crystal, space group, case, method, result
NiTi0.75Mn0.25O3, #148, random-alloy phase, r2SCAN+U, mean absolute spin magnetic moment within Ni atomic spheres 1.68 Bohr magnetons; mean absolute spin magnetic moment within Mn atomic spheres 2.54 Bohr magnetons; mean absolute spin magnetic moment within O atomic spheres 0.06 Bohr magnetons
Ni0.083Cu0.917Nb2O6, Pbcn, random alloy, r2SCAN+U, mean absolute spin magnetic moment within Cu atomic spheres 0.70 Bohr magnetons; mean absolute spin magnetic moment within Ni atomic spheres 1.69 Bohr magnetons
Zn0.625Cu0.375WO4, #13, random-alloy phase, DFT (r2SCAN), mean absolute spin magnetic moment within Cu atomic spheres 0.70 Bohr magnetons